Computed values

crystal	system	functional	lowest calculated energy vs. the NN pair (charge -1, separation 3.85 Å) [eV]	lowest calculated energy vs. the NN pair (charge -1, separation 4.52 Å) [eV]	lowest calculated energy vs. the NN pair (charge -1, separation 5.45 Å) [eV]
diamond cubic silicon	Zn_Si-Sb_Si	DFT-r2SCAN	0.52	0.59	0.69